Simulation summary

Li2NiO3 (space group #12) by Boltzmann equation in r²SCAN+U → average lattice thermal conductivity at 300 K from the Boltzmann transport equation with r2SCAN+U 12.37 W/(m·K), relative contribution of phonon coherences to the lattice thermal conductivity at 300 K (BTE, r2SCAN+U) 5 %